DFT results

β-calcium formate was studied in r2SCAN+rVV10, where its nearest neighbours (H–C) equals 1.10 Å, its nearest neighbours (C–O) equals 1.25 Å and its nearest neighbours (Ca–O) equals 2.31 Å.

Sc2GaSi (Amm2) was studied in r²SCAN, where its absorption of a small sphere in water (400 to 700 nm) equals 15 μm²/μm³ and its absorption of a small sphere in water (700 to 1350 nm) equals 7.9 μm²/μm³.